| Crystal | Space group | Functional | Remark | Result |
|---|---|---|---|---|
| Ca-Mg-Cu compound CaMg₈Cu₄ | #139 | DFT (r2SCAN) | - | formation energy -0.06 eV atom⁻¹ |
| BiIn2TeO8 | Cmmm | DFT (r2SCAN) | - | In quadrupolar coupling magnitude 122 MHz; highest zero-field quadrupole resonance frequency of the In nuclei 20.3 MHz; Te-site Vzz 3.01 ×10²¹ V/m²; electric field gradient asymmetry η at the tellurium nucleus 0.04 |
| Ca(H₂PO₄)₂·H₂O | #2 | hybrid DFT (HSE06) | - | calculated band gap Eg 7.54 eV |
| Sr2Fe2O5 | Ima2 | DFT (r2SCAN) | - | G 55 GPa; modulus of elasticity 145 GPa |
| Cd₂GeS₄ | #121 | hybrid DFT (HSE06) | - | calculated band gap Eg 3.03 eV |
| BaMnSnSb | Cmcm | PBEsol+SOC | doubtful: the result may owe much to the strain of another method's geometry | magnetic moment 0.95 μ_B/atom |
| sodium gallium telluride (Na₂Ga₂Te₃) | #12 | r2SCAN+rVV10 | - | formation energy -0.75 eV atom⁻¹ |
| Cs₈Ta₆O₁₉ (cesium hexatantalate) | #87 | DFT (r2SCAN) | - | G 8.4 GPa; modulus of elasticity 22.9 GPa; Poisson's ratio ν 0.36; volumetric mass density 5.87 g/cm3; bulk modulus 25.3 GPa; AU 0.59 |